Task: estimate the r²SCAN result for Be₃Zn₂O₅ (R3m).
Answer: static dielectric constant ε_0 9.3

Q: What does r2SCAN and r2SCAN+rVV10 give for beryllium selenide (P3̄m1)?
A: The static dielectric constant ε_0 is 6.4.

Task: estimate the r²SCAN result for NaSr₂AcTe₂Se₂ (P2/m) (+2% strain applied along the [010] axis).
Answer: static dielectric constant ε_0 14.2

Q: What does PBEsol give for LuGaO3 (R32)?
A: The static dielectric constant ε_0 is 17.6.

Task: estimate the r2SCAN+U+rVV10 and HSE06 result for ferrous hydrazinium sulfate (P1̄).
Answer: static dielectric constant ε_0 6.0

Task: estimate the r2SCAN and r2SCAN+rVV10 result for Ag2HgGeSe2S2 (C2).
Answer: static dielectric constant ε_0 15.0

Q: What does r²SCAN give for disodium tetrafluoroberyllate (P2₁/c)?
A: The static dielectric constant ε_0 is 4.5.

Q: What does r²SCAN give for K₂ZnCr₄O₁₄·2H₂O (P1̄)?
A: The static dielectric constant ε_0 is 6.5.

Task: estimate the r2SCAN and r2SCAN+rVV10 result for Cu(C₄H₄N₂)(SCN) (P2₁).
Answer: static dielectric constant ε_0 4.6